r2SCAN meta-GGA run on TiNiRuPt (space group Pmmm) finished: plasma frequency = 4.67 eV, rms Fermi velocity = 3.61 ×10⁵ m/s, resistivity times mean free path = 9.14 ×10⁻¹⁶ Ω m², lowest plasma frequency = 3.99 eV, highest plasma frequency = 5.45 eV, resistivity times mean free path along best axis = 6.70 ×10⁻¹⁶ Ω m²
r²SCAN+U+rVV10 run on CoPdBr₄ (space group C2/c) finished: electron effective mass = 1.40 m_e
r2SCAN meta-GGA run on Rb₃NaMn₂Br₉ (space group P3̄m1) finished: mean spins with what they induce (Mn) = 4.49 μB
r²SCAN + spin-orbit coupling run on C₅H₁₀ClN₃ (space group P2₁/c) finished: valence spin splitting = 0.00 meV, valence spin splitting coefficient α = 0.00 eV Å, conduction spin splitting = 0.00 meV, conduction spin splitting coefficient α = 0.00 eV Å